First-principles data

| Crystal | Symmetry | Functional | Result |
|---|---|---|---|
| CaY2Au4Al | R-3m | r2SCAN | EFG Vzz (Al) -1.18 ×10²¹ V/m²; EFG asymmetry parameter η at the Al site 0.00; magnitude of the Al quadrupole coupling constant 4.17 MHz; highest Al NQR frequency 1.25 MHz |
| HfPd5Al | P4/mmm | r2SCAN | EFG Vzz (Hf) -4.58 ×10²¹ V/m²; EFG asymmetry parameter η at the Hf site 0.00; magnitude of the Hf quadrupole coupling constant 374 MHz; highest Hf NQR frequency 80.1 MHz; EFG Vzz (Al) -0.30 ×10²¹ V/m²; EFG asymmetry parameter η at the Al site 0.00 |
| Ca2BaSe3 | No. 164 | r2SCAN+rVV10 | EFG Vzz (Ba) -5.75 ×10²¹ V/m²; EFG asymmetry parameter η at the Ba site 0.00; magnitude of the Ba quadrupole coupling constant 32.8 MHz; highest Ba NQR frequency 16.4 MHz; EFG Vzz (Ca) 0.41 ×10²¹ V/m²; EFG asymmetry parameter η at the Ca site 0.00 |
| CaRuPdSi2 | I-4m2 | r2SCAN | EFG Vzz (Ca) -1.80 ×10²¹ V/m²; EFG asymmetry parameter η at the Ca site 0.00; magnitude of the Ca quadrupole coupling constant 1.78 MHz; highest Ca NQR frequency 0.381 MHz; EFG Vzz (Ru) -2.36 ×10²¹ V/m²; EFG asymmetry parameter η at the Ru site 0.00 |
| In5Bi3S12 | No. 230 | r2SCAN+rVV10 | EFG Vzz (Bi) -11.5 ×10²¹ V/m²; EFG asymmetry parameter η at the Bi site 0.16; magnitude of the Bi quadrupole coupling constant 117 MHz; highest Bi NQR frequency 19.5 MHz; EFG Vzz (S) 4.74 ×10²¹ V/m²; EFG asymmetry parameter η at the S site 0.36 |
| NpMgRbTe3 | No. 63 | r2SCAN+rVV10 | EFG Vzz (Rb) 0.29 ×10²¹ V/m²; EFG asymmetry parameter η at the Rb site 0.14; magnitude of the Rb quadrupole coupling constant 0.934 MHz; highest Rb NQR frequency 0.469 MHz; EFG Vzz (Mg) -0.95 ×10²¹ V/m²; EFG asymmetry parameter η at the Mg site 0.16 |
| RbBaTaS4 | Pnma | r2SCAN+rVV10 | EFG Vzz (Rb) 1.64 ×10²¹ V/m²; EFG asymmetry parameter η at the Rb site 0.18; magnitude of the Rb quadrupole coupling constant 5.28 MHz; highest Rb NQR frequency 2.65 MHz; EFG Vzz (Ba) 7.38 ×10²¹ V/m²; EFG asymmetry parameter η at the Ba site 0.94 |
| CdBa2S2I2 | No. 139 | r2SCAN+rVV10 | EFG Vzz (Ba) -1.80 ×10²¹ V/m²; EFG asymmetry parameter η at the Ba site 0.00; magnitude of the Ba quadrupole coupling constant 10.2 MHz; highest Ba NQR frequency 5.12 MHz; EFG Vzz (Cd) 19.4 ×10²¹ V/m²; EFG asymmetry parameter η at the Cd site 0.00 |
| IrSr5Ba4 | No. 139 | r2SCAN | EFG Vzz (Ba) -0.31 ×10²¹ V/m²; EFG asymmetry parameter η at the Ba site 0.03; magnitude of the Ba quadrupole coupling constant 1.78 MHz; highest Ba NQR frequency 0.891 MHz |
| PaAg2Cs2Te4 | No. 12 | r2SCAN+rVV10 | EFG Vzz (Cs) -4.70 ×10²¹ V/m²; EFG asymmetry parameter η at the Cs site 0.09; magnitude of the Cs quadrupole coupling constant 0.390 MHz; highest Cs NQR frequency 0.084 MHz; EFG Vzz (Ag) 1.42 ×10²¹ V/m²; EFG asymmetry parameter η at the Ag site 0.95 |
| Tl4OIF | No. 11 | r2SCAN+rVV10 | EFG Vzz (O) -1.67 ×10²¹ V/m²; EFG asymmetry parameter η at the O site 0.22; magnitude of the O quadrupole coupling constant 1.03 MHz; highest O NQR frequency 0.307 MHz; EFG Vzz (I) -9.12 ×10²¹ V/m²; EFG asymmetry parameter η at the I site 0.21 |
| KTl2CrCl6 | P21/c | r2SCAN+U+rVV10 | EFG Vzz (Cr) 0.145 ×10²¹ V/m²; EFG asymmetry parameter η at the Cr site 0.67; magnitude of the Cr quadrupole coupling constant 0.526 MHz; highest Cr NQR frequency 0.282 MHz |
| Rh5WMg4 | No. 123 | r2SCAN | EFG Vzz (W) 9.05 ×10²¹ V/m²; EFG asymmetry parameter η at the W site 0.00 |
| Co3Y2Si | No. 194 | r2SCAN | EFG Vzz (Y) -1.45 ×10²¹ V/m²; EFG asymmetry parameter η at the Y site 0.00; EFG Vzz (Co) -1.37 ×10²¹ V/m²; EFG asymmetry parameter η at the Co site 0.27; magnitude of the Co quadrupole coupling constant 13.9 MHz; highest Co NQR frequency 2.96 MHz |
| Bi2Ag2CaBa | No. 164 | r2SCAN+rVV10 | EFG Vzz (Ba) 0.35 ×10²¹ V/m²; EFG asymmetry parameter η at the Ba site 0.00; magnitude of the Ba quadrupole coupling constant 2.00 MHz; highest Ba NQR frequency 0.999 MHz; EFG Vzz (Ca) 0.47 ×10²¹ V/m²; EFG asymmetry parameter η at the Ca site 0.00 |
| SnRhAuSe3 | No. 63 | r2SCAN | EFG Vzz (Rh) 4.92 ×10²¹ V/m²; EFG asymmetry parameter η at the Rh site 0.18; EFG Vzz (Sn) -13.9 ×10²¹ V/m²; EFG asymmetry parameter η at the Sn site 0.62 |
| GaFr2Cl5 | No. 107 | r2SCAN+rVV10 | EFG Vzz (Fr) 10.2 ×10²¹ V/m²; EFG asymmetry parameter η at the Fr site 0.28; EFG Vzz (Ga) 2.36 ×10²¹ V/m²; EFG asymmetry parameter η at the Ga site 0.00; magnitude of the Ga quadrupole coupling constant 9.78 MHz; highest Ga NQR frequency 4.89 MHz |
| Ga2CuNiLa | No. 129 | r2SCAN | EFG Vzz (La) 6.63 ×10²¹ V/m²; EFG asymmetry parameter η at the La site 0.00; magnitude of the La quadrupole coupling constant 33.0 MHz; highest La NQR frequency 7.08 MHz; EFG Vzz (Ni) -0.93 ×10²¹ V/m²; EFG asymmetry parameter η at the Ni site 0.00 |
| PuAgAc2O8 | No. 2 | r2SCAN | EFG Vzz (Ag) -4.29 ×10²¹ V/m²; EFG asymmetry parameter η at the Ag site 0.81; EFG Vzz (Ac) -28.1 ×10²¹ V/m²; EFG asymmetry parameter η at the Ac site 0.61 |
| PdWTi2 | No. 123 | r2SCAN | EFG Vzz (Pd) 8.92 ×10²¹ V/m²; EFG asymmetry parameter η at the Pd site 0.00; magnitude of the Pd quadrupole coupling constant 142 MHz; highest Pd NQR frequency 42.7 MHz |
| AgNiTi | No. 107 | r2SCAN | EFG Vzz (Ti) 2.37 ×10²¹ V/m²; EFG asymmetry parameter η at the Ti site 0.00; magnitude of the Ti quadrupole coupling constant 14.2 MHz; highest Ti NQR frequency 3.04 MHz; EFG Vzz (Ni) -2.86 ×10²¹ V/m²; EFG asymmetry parameter η at the Ni site 0.00 |
| KZnAs | P-6m2 | r2SCAN+rVV10 | EFG Vzz (K) -1.63 ×10²¹ V/m²; EFG asymmetry parameter η at the K site 0.00; magnitude of the K quadrupole coupling constant 2.37 MHz; highest K NQR frequency 1.19 MHz; EFG Vzz (Zn) 12.7 ×10²¹ V/m²; EFG asymmetry parameter η at the Zn site 0.00 |
| CoGeF6 | No. 148 | r2SCAN+U | EFG Vzz (Co) 8.86 ×10²¹ V/m²; EFG asymmetry parameter η at the Co site 0.00; magnitude of the Co quadrupole coupling constant 89.9 MHz; highest Co NQR frequency 19.3 MHz; EFG Vzz (Ge) -0.35 ×10²¹ V/m²; EFG asymmetry parameter η at the Ge site 0.00 |
| CuPS | No. 62 | r2SCAN | EFG Vzz (Cu) 1.57 ×10²¹ V/m²; EFG asymmetry parameter η at the Cu site 0.26; magnitude of the Cu quadrupole coupling constant 8.36 MHz; highest Cu NQR frequency 4.23 MHz; EFG Vzz (P) -8.76 ×10²¹ V/m²; EFG asymmetry parameter η at the P site 0.25 |